r²SCAN+rVV10 predicts that Na3UGe2Se6 (C2/m) has an electric field gradient V$_{zz}$ at Ge of -1.03 ×10²¹ V/m², a germanium electric field gradient (EFG) asymmetry parameter of 0.03, a Ge quadrupolar coupling magnitude of 4.88 MHz and a highest pure quadrupole resonance frequency of germanium of 0.813 MHz. r2SCAN gives Rh$_3$Ru$_2$ (No. 12) an electric field gradient V$_{zz}$ at Ru of -1.31 ×10²¹ V/m², a ruthenium electric field gradient (EFG) asymmetry parameter of 0.33, a Ru quadrupolar coupling magnitude of 14.6 MHz and a highest pure quadrupole resonance frequency of ruthenium of 4.30 MHz. r2SCAN gives GaPtZr$_6$ (No. 200) an electric field gradient V$_{zz}$ at Zr of 13.1 ×10²¹ V/m², a zirconium electric field gradient (EFG) asymmetry parameter of 0.55, a Zr quadrupolar coupling magnitude of 55.8 MHz, a highest pure quadrupole resonance frequency of zirconium of 15.9 MHz, an electric field gradient V$_{zz}$ at Pt of 0.00 ×10²¹ V/m² and an electric field gradient V$_{zz}$ at Ga of 0.00 ×10²¹ V/m². r²SCAN+rVV10 gives Mg$_2$Sr$_3$Sb$_4$ (No. 12) an electric field gradient V$_{zz}$ at Mg of 0.42 ×10²¹ V/m², a magnesium electric field gradient (EFG) asymmetry parameter of 0.70, a Mg quadrupolar coupling magnitude of 2.01 MHz and a highest pure quadrupole resonance frequency of magnesium of 0.560 MHz. r2SCAN predicts that CdSrP$_2$O$_7$ (No. 14) has an electric field gradient V$_{zz}$ at Sr of -1.46 ×10²¹ V/m², a strontium electric field gradient (EFG) asymmetry parameter of 0.87, a Sr quadrupolar coupling magnitude of 10.8 MHz, a highest pure quadrupole resonance frequency of strontium of 1.68 MHz, an electric field gradient V$_{zz}$ at Cd of 12.4 ×10²¹ V/m² and a cadmium electric field gradient (EFG) asymmetry parameter of 0.30. r2SCAN predicts that Na2YTiS4 (P2/m) has an electric field gradient V$_{zz}$ at Y of 1.58 ×10²¹ V/m², an yttrium electric field gradient (EFG) asymmetry parameter of 0.94, an electric field gradient V$_{zz}$ at Ti of -6.89 ×10²¹ V/m², a titanium electric field gradient (EFG) asymmetry parameter of 0.79, a Ti quadrupolar coupling magnitude of 41.2 MHz and a highest pure quadrupole resonance frequency of titanium of 8.23 MHz. r2SCAN gives EuPdSbO6 (P-31c) an electric field gradient V$_{zz}$ at Sb of 5.19 ×10²¹ V/m², an antimony electric field gradient (EFG) asymmetry parameter of 0.09, a Sb quadrupolar coupling magnitude of 68.2 MHz, a highest pure quadrupole resonance frequency of antimony of 20.4 MHz, an electric field gradient V$_{zz}$ at O of -11.8 ×10²¹ V/m² and an oxygen electric field gradient (EFG) asymmetry parameter of 0.65. r2SCAN predicts that TiRaTeO$_6$ (No. 163) has an electric field gradient V$_{zz}$ at Ra of -26.1 ×10²¹ V/m², a radium electric field gradient (EFG) asymmetry parameter of 0.00, an electric field gradient V$_{zz}$ at Ti of 0.93 ×10²¹ V/m², a titanium electric field gradient (EFG) asymmetry parameter of 0.00, a Ti quadrupolar coupling magnitude of 5.55 MHz and a highest pure quadrupole resonance frequency of titanium of 1.19 MHz.